1. Rb2KMg2F7 in I4/mmm: r2SCAN electric field gradient (EFG) Vzz at rubidium nuclei 0.57 ×10²¹ V/m², ηQ(Rb) 0.00, abs(CQ) for Rb 1.83 MHz, highest-frequency Rb NQR line 0.916 MHz, electric field gradient (EFG) Vzz at potassium nuclei 0.027 ×10²¹ V/m², ηQ(K) 0.00
2. Tm2Cu2Hg in P4/mbm: r2SCAN, with independent particles extinction coefficient k of the film at 365 nm 2.10, index of refraction of the film at 365 nm 2.43
3. Rb2InHCl6 in Cm: r2SCAN+rVV10 formation energy -1.66 eV atom⁻¹
4. ordered GaSb0.5P0.5 in I-42d, P_Ga defect: HSE06 transition level ε(−/2−) measured from the VBM 1.48 eV, transition level ε(−/2−) measured down from the CBM 0.12 eV
5. γ-BiBO, V_B defect, on the 4e position, fractional coordinates 0.32, 0.66, 0.79: r2SCAN with HSE06 band edges unpaired-electron count n_unp at a net charge of +3 0.00, unpaired-electron count n_unp at a net charge of +1 0.00, unpaired-electron count n_unp at a net charge of 0 1, unpaired-electron count n_unp at a net charge of -1 0.00, unpaired-electron count n_unp at a net charge of -3 0.00
6. Zr6VSb2 in P-62m: r2SCAN magnetization M 0.00 μB per atom
7. (010) YAgSnTe3 surface in P21/m, d_slab = 8.5 Å: HISS+SOC surface ionization potential 5.56 eV
8. K2ThSnS4 in P2/m, lattice fixed to that of Rb2ThSnS4: r2SCAN+SOC calculated bandgap energy 1.80 eV
9. TmP5 (thulium pentaphosphide) in P21/m, (10-2) surface, terminated by half a plane of P over TmP2: r2SCAN (remark: 4f levels left out) calculated surface band gap 0.33 eV
10. LaCmBr3Cl3 in P-6, ε_[11-20] = +1.5%, uniaxial: HSE06 calculated bandgap energy 4.92 eV
11. film of triclinic HfZrO4(001) [baddeleyite (001)] on tetragonal Ba3SiO5(001): r2SCAN+rVV10 ideal work of separation 1.65 J/m², shortest film–substrate distance 1.90 Å, dipole potential step across the interface 3.43 eV
12. Ca3MgGa2 in P4/mmm: r2SCAN Fermi-level DOS projected onto Ca 3d orbitals (per eV per Ca atom) 0.44, Fermi-level DOS projected onto Ga 4s orbitals (per eV per Ga atom) 0.027, Fermi-level DOS projected onto Ga 4p orbitals (per eV per Ga atom) 0.58
13. Ge2PoO6 in P-31m: r2SCAN electron eff. mass (ab plane) 0.79 mₑ, electron effective mass along [001] 0.67 mₑ
14. film of β-PbF2(110) on SnSe(010) [Cmcm]: r2SCAN+rVV10 ideal work of separation 0.33 J/m², shortest film–substrate distance 3.08 Å, dipole potential step across the interface -0.16 eV
15. Fm-3m LaSe(100) on F-43m InP(110): r2SCAN+rVV10 (remark: this method failed a lab check: work of separation) ideal work of separation 1.17 J/m²
16. Ag2CuF4 in I4/mmm: r2SCAN+U cell volume per atom 13.8 A^3/atom